Simulation summary

Q: What does HSE06+SOC give for electron transport in zinc-blende CdSe?
A: The thermopower at 600 K for a doping level of 1e+18 cm⁻³ is -307 μV/K and the thermopower at 600 K for a doping level of 1e+19 cm⁻³ is -134 μV/K.

Q: What does vdW-DF3-opt2 give for Ba2Tl (I4/mmm)?
A: The formation energy from the elements is -0.35 eV per atom.